Simulation summary

trigonal Nb<sub>3</sub>Mn<sub>5</sub>Co<sub>3</sub>Zn intermetallic (P3m1, No. 156) | r²SCAN (remark: doubtful) | transverse wave speed c<sub>T</sub> in a polycrystalline solid 2.621 km/s | Debye temperature from elastic constants 367.5 K
monoclinic scandium iridium silicide Sc<sub>3</sub>Ir<sub>7</sub>Si<sub>4</sub> (C2/m, No. 12) | r²SCAN | resistivity × MFP, worst axis 57.6 ×10⁻¹⁶ Ω m²
hexagonal CaOHCl (P6<sub>3</sub>mc, No. 186) | r²SCAN | largest electro-optic tensor element r<sub>ij</sub> 3.15 pm/V | max. electro-optic FOM (n³r) 14.2 pm/V | maximum n³r/ε with ε along the applied field 2.30 pm/V
tetragonal InSbO<sub>4</sub> (I4<sub>1</sub>md, No. 109) | r²SCAN | density of states effective mass for electrons 0.23 m0 | effective density of states in the conduction band at 300 K 2.8e+18 per cm³ | energy difference between the first and second conduction bands 4.16 eV | hole effective mass m<sub>p</sub>* 1.8 m0 | hole DOS mass m<sub>dh</sub> 1.8 m0 | hole effective density of states (Nv) at 300 K 5.8e+19 per cm³
Cr(110)–antimonene monolayer interface | r2SCAN+rVV10 with HSE06 band edges (remark: this method failed a lab check: a barrier's change between two contacts, against spectra) | n-type Schottky barrier 0.812 eV | p-type Schottky barrier 0.657 eV
LaHfO2N (I212121) | r²SCAN | atomic volume 14 Å³/atom
orthorhombic strontium copper aluminum silicide SrCu<sub>2</sub>AlSi (Imm2, No. 44) | r²SCAN | reflectance dip wavelength 630 nm | reflectance at the dip 46 %
orthorhombic bismuth antimonide BiSb (Imm2, No. 44) | r2SCAN+rVV10 | avg. Bader vol. (Bi) 31.9 Å³ | avg. Bader vol. (Sb) 34.2 Å³